Simulation summary

Q: What does Eliashberg theory (on r²SCAN's linear response, with PBEsol's spin-orbit correction) give for Hf2ZrTcO [P4/mmm] (spin-orbit: if heavy)?
A: The Tc from the isotropic Eliashberg equations using r2SCAN with any SOC correction applied is 5.3 K, the r2SCAN superconducting critical temperature from the anisotropic Eliashberg equations with any spin–orbit coupling (SOC) correction applied is 12.0 K, the λep (r2SCAN, with any SOC correction) is 0.76, the Allen-Dynes logarithmic average frequency ωln (r2SCAN, any SOC correction included) is 15.2 meV, the linear specific heat coefficient γel (r2SCAN, incl. any SOC correction) is 10.35 mJ/(mol K²) and the intrinsic London penetration depth from r²SCAN, with any correction for spin-orbit coupling is 58 nm.

Task: estimate the isotropic Eliashberg theory in r²SCAN result for Sc₄NiGe₈ [Pmm2].
Answer: Tc from the isotropic Eliashberg equations using r2SCAN with any SOC correction applied 0.2 K